DFT results

formula; symmetry; system; functional; MLIP-BTE fraction of phonon thermal conductivity arising from intermode tunneling at room temperature [%]; 4-phonon scattering normalised by total scattering for heat-transporting modes at room temperature (phonon Boltzmann equation, MLFF) [%]; MLIP-BTE mean free path Λ_50 at 50% thermal conductivity accumulation at room temperature [nm]; a-axis lattice thermal conductivity at room temperature (BTE, machine-learned potential) [W/mK]; lattice thermal conductivity κ_b at room temperature from BTE calculations with an ML potential [W/mK]; κ_ph ∥ c (300 K, BTE, ML potential) [W/mK]
InCs₃Sb₂; No. 72; temperature: 300; Boltzmann equation in PET-MAD, on a structure that the potential relaxed and DFT didn't; 17.00; 15.0; 8.1; 0.37; 0.27; 0.53
Sn₃Cd₂O₈; No. 186; temperature: 300; Boltzmann equation in PET-MAD, on a structure that the potential relaxed and DFT didn't; 5.38; 4.4; 64.0; 7.11; 7.11; 3.83
Zn₂CdHgTe₄; No. 121; temperature: 300; Boltzmann equation in PET-MAD, on a structure that the potential relaxed and DFT didn't; 3.14; 21.5; 64.4; 2.67; 2.67; 1.91
MgSnN2; P-4m2; temperature: 300; Boltzmann equation in PET-MAD, on a structure that the potential relaxed and DFT didn't; 0.08; 2.9; 182.4; 91.88; 91.88; 55.53
Na2AgSb; Cmcm; temperature: 300; Boltzmann equation in PET-MAD, on a structure that the potential relaxed and DFT didn't; 8.69; 12.3; 16.7; 0.93; 1.21; 1.76
Be2PtS3; P-4m2; temperature: 300; Boltzmann equation in PET-MAD, on a structure that the potential relaxed and DFT didn't; 0.31; 5.3; 117.6; 56.77; 56.77; 13.53